DFT-r2SCAN predicts that the (111) surface of Ba2SnS3F2 (space group Pnma) (ending in half a plane of S over half a plane of S, half a plane of Sn, half a plane of S and Sn, from the bulk band edges) has a surface ionisation energy of 6.2 eV.